{"compound": "GeSiCSn", "space_group": "Pmm2, No. 25", "method": "SevenNet-0 (machine-learned potential)", "remark": "doubtful: it relaxed to a cell whose proportions differ from the given one's by over 8%", "unit cell volume [Å³]": 71.59, "number of formula units Z": 1}
{"compound": "MnZnSe2 (manganese zinc selenide)", "space_group": "P-4m2, No. 115", "method": "r2SCAN+rVV10", "remark": "not the ground state", "unit cell volume [Å³]": 92.26, "number of atoms in the cell": 4}
{"compound": "MgZn2N2 (magnesium zinc nitride)", "space_group": "P-3m1, No. 164", "method": "r2SCAN", "unit cell volume (5 atoms) [Å³]": 54.35}
{"compound": "Li3GaIn2O6 (lithium gallium indium oxide)", "space_group": "C2/m, No. 12", "method": "PBE+D3(BJ)", "unit cell volume [Å³]": 247.1, "number of atoms in the cell": 24, "volume per atom [Å³]": 10.29}